Crystal & Space group & Theory & Result \\
\hline
Ba5Ca4 & I4/mmm & r2SCAN meta-GGA & V/N 56.2 Å3/atom \\
TaNi3Ga2 & P4/mmm & vdW-DF & calculated VBM–CBM gap 0.00 eV \\